First-principles data

LaCu2Si2 (I4/mmm)
functional: r²SCAN
λ⟨ω²⟩ (r2SCAN): 187 meV²
α²F-weighted log-average phonon energy from r2SCAN: 19.1 meV